Computed values

Calculations on CdCo2Sc [C2/m, monoclinic] with r2SCAN yield a calculated E_gap of 0.00 eV.
Calculations on holes in Cu2BeSnSe4 [I-4] with r²SCAN+SOC (remark: The undoped crystal's own electrons and holes change the coefficient by 10 μV/K or more up to 10¹⁸ per cm³ at 600 K and up to 10¹⁹ at 900 K, and the second set's often at heavier doping and lower temperature too. Those values, of which some even have their sign reversed, hang on the gap, and on giving electrons and holes the same relaxation time. r2SCAN usually makes a gap too narrow. HSE06 gives these bands a gap of 1.12 eV) yield a Seebeck coefficient at 900 K and a carrier concentration of 1e+18 cm⁻³ of -141 uV/K, a Seebeck coefficient at 900 K and a carrier concentration of 1e+19 cm⁻³ of 158 uV/K, a Seebeck coefficient at 900 K and a carrier concentration of 1e+20 cm⁻³ of 342 uV/K and a Seebeck coefficient at 900 K and a carrier concentration of 1e+21 cm⁻³ of 171 uV/K.
Calculations on Ru3Ti2Y [P4/mmm, tetragonal] with r2SCAN yield a rigidity modulus of 80.4 GPa, an E of 210 GPa, a Poisson's coefficient ν of 0.31, a density ρ of 8.43 g cm⁻³, an inverse volume compressibility of 182 GPa and an elastic anisotropy index Aᵁ of 0.55.
Calculations on an O vacancy (VO) in BiInO3 [Pna21, orthorhombic] (4a (0.17, 0.16, 0.23)) with HSE06 (remark: further charges may be stable) yield an ε(0/2+) − E_v of 2.36 eV and an E_c − ε(0/2+) of 1.82 eV.